Calculated properties

Formula & Symmetry & System & Functional & Remark & Result \\
\hline
Zn$_2$SbN$_3$ & Imm2 & temperature: 300 & PET-MAD, anharmonic (SCPH), on a structure that the potential relaxed and DFT didn't & - & static frequency of the softest supercell mode at 300 K from SCPH with an MLIP 40 1/cm; lowest static phonon frequency among unit-cell-doubling modes at 300 K from SCPH using a machine-learning interatomic potential 68 1/cm; anharmonicity metric σ$_A$ (MLFF-based SCPH, T = 300 K) 0.20; MLIP-based SCPH lattice vibrational free energy at 300 K 38.0 meV/atom; temperature above which the structure is dynamically stable by SCPH with a machine-learning interatomic potential 0.0 K \\
SnHfS$_2$Se$_2$ & Pm & 2D sheet, 2 layers & PET-OMat-S+D3(BJ) (machine-learned potential) & - & cleavage energy E$_{cl}$ 0.36 J m⁻² \\
ordered Ga$_{0.25}$Al$_{0.75}$As & P$\bar{4}$3m & - & PET-OMAD-S (machine-learned potential) & - & volume per atom 22.9 Å^3/atom \\
SnNiAc & I4$_1$md & - & r²SCAN & - & energy relative to competing phases 20 meV/atom; electronic density of states at the Fermi level N(E$_F$) 0.78 per eV per atom \\
SrTcRhSi2 & P4/nmm & - & r²SCAN & the magnetic order is undecided & maximum on-site magnetic moment 0.80 Bohr magnetons; volume magnetization μ$_{0M}$ 0.12 T; magnitude of the spin polarization at the Fermi level 7 %; energy of the lowest non-ferromagnetic order relative to the ferromagnetic state 2 meV per magnetic atom \\
Al$_2$TaTi & P4/mmm & - & r²SCAN & - & formation enthalpy -0.37 eV atom⁻¹ \\
GeSb$_2$Te$_4$ & - & 2D sheet & HSE & - & calculated minimum direct energy gap 0.727 eV \\
ReVBr$_6$ & P$\bar{3}$1m & - & r2SCAN+U & - & density ρ 4.82 g/cm³; energy relative to competing phases 14 meV/atom \\